Simulation summary

Crystal & Space group & Case & Functional & Remark & Result \\
\hline
Rb2SnSeTe & P21/m & - & BLYP & - & m_h* (harmonic average over directions) 0.503 m_e \\
Cs2NiTe2 & #12 & - & GGA-PBEsol & - & m_h* (harmonic average over directions) 1.560 m_e \\
YAuO2 & R-3m & - & SCAN+rVV10 & doubtful & m_h* (harmonic average over directions) 0.526 m_e \\
C10H10Br2N2Pd & C2/m & -3% biaxial strain in the (100) plane, other dimensions held & r2SCAN+rVV10 & doubtful & m_h* (harmonic average over directions) 2.867 m_e \\
CsLuS2O8 & #164 & - & DFT-LDA & doubtful & m_h* (harmonic average over directions) 4.395 m_e \\
NaCdP & #129 & - & rSCAN & - & m_h* (harmonic average over directions) 0.201 m_e \\
Mg2Ta2O7 & #12 & -0.5% [100] uniaxial strain & GGA-PBEsol & - & m_h* (harmonic average over directions) 1.594 m_e; median optical excitation energy 8.383 eV; E_strained − E_unstrained 0.161 meV per atom; longitudinal stress in uniaxial tension (+) or compression (−) -0.754 GPa \\
Cd6S5Te & #146 & -0.5% [1-100] uniaxial strain & r²SCAN & - & m_h* (harmonic average over directions) 0.427 m_e; E_strained − E_unstrained 0.136 meV per atom; longitudinal stress in uniaxial tension (+) or compression (−) -0.232 GPa \\
BaSnZr2O6 & #38 & - & WC & - & m_h* (harmonic average over directions) 2.857 m_e \\
InNO2 & #152 & - & HSE & - & m_h* (harmonic average over directions) 0.858 m_e \\
Rb4PdPtSe4 & #12 & - & GGA-PBEsol & doubtful & m_h* (harmonic average over directions) 1.311 m_e \\
Be3HgS4 & #215 & - & MS-PBEl & - & m_h* (harmonic average over directions) 0.523 m_e \\
Zn2HfSnO6 & #14 & - & TASK & doubtful & m_h* (harmonic average over directions) 1.709 m_e \\
B5H9 (nido-pentaborane) & #107 & - & r2SCAN+D3(BJ) & doubtful & m_h* (harmonic average over directions) 2.189 m_e \\
CdI2-type tin(IV) selenide & - & +0.75% (10-10) biaxial strain & MS-PBEl & doubtful & m_h* (harmonic average over directions) 0.453 m_e \\
CsLiZnO2 & #156 & - & TM & doubtful: the cell isn't fully relaxed & m_h* (harmonic average over directions) 2.180 m_e \\